Task: estimate the MACE-MPA-0 (machine-learned potential) result for FeCu8 (space group I4/mmm) (remark: not the ground state).
Answer: unit cell volume (18 atoms) 217.7 Å³

Task: estimate the PBE result for tetragonal Hf₂LaKO₆ (space group P4/mmm).
Answer: unit cell volume 140.3 Å³ and number of formula units Z 1

Q: What does r²SCAN give for orthorhombic YSF (space group Pnma)?
A: The unit cell volume is 246.2 Å³, the number of atoms in the cell is 12 and the volume per atom is 20.51 Å³.

Q: What does LDA give for cubic In₂MgSr (space group Fm-3m)?
A: The unit cell volume is 409.2 Å³ and the number of atoms in the cell is 16.

Q: What does PET-OMat-S (machine-learned potential) give for zinc-blende CdS?
A: The unit cell volume is 209.2 Å³ and the number of atoms in the cell is 8.

Q: What does r²SCAN+U give for monoclinic FeMn₂O₃ (space group C2/m)?
A: The unit cell volume is 128.9 Å³ and the number of formula units Z is 2.

Q: What does SevenNet-l3i5 (machine-learned potential) give for BaCaPt2O6 (space group Amm2)?
A: The unit cell volume is 261.7 Å³ and the number of formula units Z is 2.

Q: What does r²SCAN give for orthorhombic ReTaSi (space group Ima2)?
A: The unit cell volume (36 atoms) is 535.7 Å³.

Task: estimate the MACE-MPA-0 (machine-learned potential) result for cubic Sn (space group Fm-3m).
Answer: unit cell volume (4 atoms) 109.9 Å³

Task: estimate the r²SCAN result for tetragonal Ba₂Na₂RbH₄Br₂F (space group I4/mmm).
Answer: unit cell volume 521.3 Å³, number of formula units Z 2 and volume per atom 21.72 Å³

Task: estimate the PBE result for cubic CoSc (space group Pm-3m).
Answer: unit cell volume 30.46 Å³, number of formula units Z 1 and volume per atom 15.23 Å³

Task: estimate the PBEsol result for KLaNb2O6 (space group P4/mmm).
Answer: unit cell volume 131.9 Å³ and number of atoms in the cell 10

Q: What does r²SCAN+rVV10 give for rhombohedral CuGe₂Sb₂ (space group R3)?
A: The unit cell volume (hexagonal axes, 120 atoms) is 3067 Å³.

Q: What does r²SCAN give for orthorhombic MoZrSiGe (space group Pmmm)?
A: The unit cell volume is 66.33 Å³ and the number of formula units Z is 1.

Q: What does MACE-MPA-0 (machine-learned potential) give for trigonal Pb₂Ti₆O (space group P-3m1)?
A: The unit cell volume is 150.2 Å³ and the number of formula units Z is 1.

Q: What does HISS give for rhombohedral AlRhF₆ (space group R-3)?
A: The unit cell volume (hexagonal axes) is 277.8 Å³ and the number of atoms in the cell is 24.

Task: estimate the r²SCAN result for NiPd7Al8 (space group Cm).
Answer: unit cell volume (Z = 2) 479.1 Å³ and volume per atom 14.97 Å³

Task: estimate the MACE-MPA-0 (machine-learned potential) result for Y6PdPtAg4 (space group I4/mmm).
Answer: unit cell volume (24 atoms) 561.8 Å³ and volume per atom 23.41 Å³

Q: What does PBEsol give for tetragonal ZnCdMg₂Te₄ (space group I-42m)?
A: The unit cell volume is 513.7 Å³ and the number of atoms in the cell is 16.

Q: What does TM give for tetragonal Os₂Mg₂P (space group P4/mbm)?
A: The unit cell volume is 158.9 Å³ and the number of atoms in the cell is 10.

Q: What does GFN1-xTB (tight binding) give for trigonal Nb₂TiSnS₈ (space group P3m1) (remark: doubtful: it relaxed to a cell whose proportions differ from the given one's by over 8%)?
A: The unit cell volume (12 atoms) is 194.6 Å³.

Task: estimate the r²SCAN result for tetragonal SnCrRh₂ (space group I4/mmm).
Answer: unit cell volume 121.1 Å³, number of atoms in the cell 8 and volume per atom 15.14 Å³

Q: What does r²SCAN give for tetragonal Rh₉RuCr₂ (space group P4/mmm)?
A: The unit cell volume is 163.3 Å³ and the number of formula units Z is 1.

Task: estimate the r²SCAN result for orthorhombic Ir₂Co (space group Pnma).
Answer: unit cell volume (Z = 4) 158.9 Å³

Q: What does r²SCAN+rVV10 give for monoclinic Sb₂SiS₅ (space group C2/c)?
A: The unit cell volume is 832.3 Å³ and the number of formula units Z is 4.

Task: estimate the HSE06 result for monoclinic Pd₃Ti₂ (space group C2/m) (remark: doubtful: it relaxed to a cell whose proportions differ from the given one's by over 8%).
Answer: unit cell volume (10 atoms) 152.2 Å³

Q: What does PBEsol give for monoclinic Ni₅Co₅Fe₂ (space group C2/m)?
A: The unit cell volume (Z = 2) is 252.7 Å³.

Q: What does PBEsol give for Sn2SiGeS4Se4 (space group C2)?
A: The unit cell volume is 639.9 Å³ and the number of formula units Z is 2.

Task: estimate the PBE result for orthorhombic PtRhO₄ (space group Cmmm).
Answer: unit cell volume 131.6 Å³ and number of formula units Z 2

Q: What does SevenNet-l3i5 (machine-learned potential) give for tetragonal Co₈Mn (space group I4/mmm)?
A: The unit cell volume is 195.8 Å³ and the number of formula units Z is 2.

Q: What does GFN1-xTB (tight binding) give for InGaAl10As12 (space group Amm2)?
A: The unit cell volume (48 atoms) is 1063 Å³.

Q: What does r²SCAN give for orthorhombic In₂RhMg₃ (space group Cmmm)?
A: The unit cell volume (24 atoms) is 470.6 Å³.